[r2SCAN+rVV10] MgMoSe4 in No. 15, under biaxial strain of +1.5% in the (010) plane: longest Mo–X distance (X = first-shell neighbor) = 2.799 Å, (010) out-of-plane strain = -1.630 %
[r²SCAN] Mo4Ir2PtAg in Pmm2, +0.75% biaxial strain in the (001) plane: longest Mo–X distance (X = first-shell neighbor) = 2.871 Å, (001) out-of-plane strain = -0.521 %